{"compound": "SrCaZnP2", "space_group": "Cmc21", "method": "DFT-r2SCAN", "largest Pockels coefficient [pm/V]": 0.85, "largest n3r [pm/V]": 20.4, "largest n3r over the permittivity along the field [pm/V]": 1.24}
{"compound": "AgAlSiO4", "space_group": "I-4, tetragonal", "method": "DFT-r2SCAN", "largest Pockels coefficient [pm/V]": 2.11, "largest n3r [pm/V]": 10.1, "largest n3r over the permittivity along the field [pm/V]": 1.49}
{"compound": "Zn2SnSe4", "space_group": "I-42m, tetragonal", "method": "r²SCAN and r²SCAN+rVV10", "largest Pockels coefficient [pm/V]": 5.04, "largest n3r [pm/V]": 95.8, "largest n3r over the permittivity along the field [pm/V]": 9.64}
{"compound": "Rb2HgSnTe4", "space_group": "I-42m, tetragonal", "method": "r²SCAN and r²SCAN+rVV10", "largest Pockels coefficient [pm/V]": 9.54, "largest n3r [pm/V]": 201, "largest n3r over the permittivity along the field [pm/V]": 20.2}
{"compound": "Li2O2 (lithium peroxide)", "space_group": "P-6m2, hexagonal", "method": "DFT-r2SCAN", "largest Pockels coefficient [pm/V]": 1.81, "largest n3r [pm/V]": 6.76, "largest n3r over the permittivity along the field [pm/V]": 0.89}